Calculated properties

* tetragonal indium (In) (No. 141): LDA unit cell volume 100.2 Å³, number of atoms in the cell 4
* In2AlPBi2 (I-4m2): LDA conventional cell volume (Z = 2) 369.4 Å³
* orthorhombic Ti2ZrPd4Ge2Si2 (No. 71): PET-OMat-S (machine-learned potential) unit-cell volume 350.1 Å³, number of atoms in the cell 22, volume per atom 15.91 Å³
* C16 Zr2Ni (I4/mcm): r²SCAN unit-cell volume 219.5 Å³, number of atoms in the cell 12